{"compound": "LiMnP", "space_group": "P4/nmm", "method": "r2SCAN+rVV10", "unit cell volume [Å³]": 96.90, "number of formula units Z": 2}
{"compound": "VMo2Mn3", "space_group": "P4/mmm", "method": "DFT (r2SCAN)", "remark": "doubtful: the cells may be in different spin or electronic states, so their differences needn't come from the stated change", "unit cell volume (Z = 1) [Å³]": 83.89}
{"compound": "Ca₅Au₄Tl", "space_group": "P4/mmm, No. 123", "method": "DFT (r2SCAN)", "cell volume V (Z = 1) [Å³]": 246.0}
{"compound": "LiNbO₃ (lithium niobate)", "space_group": "P4mm, No. 99", "method": "vdW-DF3-opt2", "cell volume V [Å³]": 62.88, "number of formula units Z": 1}
{"compound": "TiMoCo", "space_group": "Imm2, No. 44", "method": "DFT (PBEsol)", "unit cell volume (Z = 2) [Å³]": 81.72}
{"compound": "Be8FeSi4", "space_group": "C2/m", "method": "DFT (PBE)", "unit cell volume [Å³]": 265.7, "number of formula units Z": 2}
{"compound": "Tl₂MgNiF₆", "space_group": "P4/mmm, No. 123", "method": "r2SCAN+U", "volume of the conventional unit cell [Å³]": 136.3, "number of atoms in the cell": 10}
{"compound": "Hg₂NaAlAs₂", "space_group": "Ibam, No. 72", "method": "DFT (r2SCAN)", "cell volume [Å³]": 593.8, "number of atoms in the cell": 24}
{"compound": "Mn₂NiCu", "space_group": "R3m, No. 160", "method": "PET-OMat-S (machine-learned potential)", "cell volume (hexagonal axes, Z = 3) [Å³]": 132.3}
{"compound": "LiMg₂Sn₂", "space_group": "R3̄m, No. 166", "method": "DFT (r2SCAN)", "unit cell volume (hexagonal axes, Z = 3) [Å³]": 350.9}
{"compound": "CdZnSSe", "space_group": "P3m1, No. 156", "method": "DFT (PBE)", "cell volume (4 atoms) [Å³]": 99.12}
{"compound": "FeCo₂Ga₄", "space_group": "I4/mmm, No. 139", "method": "BEEF-vdW", "conventional cell volume (Z = 2) [Å³]": 188.3, "volume per atom [Å³]": 13.45}